Simulation summary

1. Mo3RuNi2Si3 (P3m1): SevenNet-l3i5 (machine-learned potential) volume of the unit cell (9 atoms) 134.9 Å³
2. triclinic In$_4$TiRuB$_6$O$_{18}$ (P$\bar{1}$): r2SCAN volume of the unit cell 302.1 Å³, number of atoms in the cell 30, volume per atom 10.07 Å³
3. cubic Au$_6$MgAl intermetallic (Fm$\bar{3}$m): EAM (force field) volume of the unit cell 552.1 Å³, number of atoms in the cell 32
4. cubic TiHfZn$_4$ intermetallic (F$\bar{4}$3m): PBEsol volume of the unit cell 362.8 Å³, number of formula units Z 4
5. tetragonal AgCsH$_2$I$_4$ (I422): MS0 volume of the unit cell 570.0 Å³, number of formula units Z 2
6. monoclinic manganese iron germanide (MnFeGe$_2$) (P2$_1$): PET-OMat-S (machine-learned potential) volume of the unit cell 105.5 Å³, number of atoms in the cell 8
7. Au3Cu (Pmm2): r2SCAN volume of the unit cell (4 atoms) 65.04 Å³, volume per atom 16.26 Å³
8. monoclinic iron boride (Fe$_5$B$_2$) (C2/c): SevenNet-l3i5 (machine-learned potential) volume of the unit cell 269.2 Å³, number of atoms in the cell 28
9. Si5C3 (Cm): PBEsol volume of the unit cell 200.4 Å³, number of atoms in the cell 16
10. monoclinic AlGa$_2$InPN$_3$ (Pm): PBEsol volume of the unit cell (Z = 1) 112.7 Å³
11. ScAsS3 (R3c): LDA volume of the unit cell (hexagonal axes, 30 atoms) 634.5 Å³, volume per atom 21.15 Å³
12. monoclinic Hg$_3$Pb$_3$S$_2$Se$_4$ (Cm): r2SCAN volume of the unit cell (Z = 2) 763.2 Å³
13. Y3PbN (Pm-3m): r2SCAN volume of the unit cell (Z = 1) 111.6 Å³
14. cubic magnesium palladium phosphide (Mg$_3$Pd$_3$P$_4$) (P$\bar{4}$3m): MACE-MPA-0 (machine-learned potential) volume of the unit cell 193.9 Å³, number of atoms in the cell 10
15. orthorhombic scandium rhodium silicide (Sc$_3$RhSi$_3$) (Pnma): r2SCAN volume of the unit cell (28 atoms) 478.2 Å³
16. orthorhombic strontium zinc oxide (Sr$_2$ZnO$_3$) (Immm): r2SCAN volume of the unit cell (12 atoms) 179.0 Å³